Calculations on Sc$_2$Al$_3$BN$_6$ [Cm, #8] with r2SCAN meta-GGA yield a cell volume V (Z = 2) of 258.1 Å³. With r2SCAN meta-GGA, we obtain for Nd2Ga7 [Fm-3m] a volume of the unit cell of 740.2 Å³ and a number of formula units Z of 4.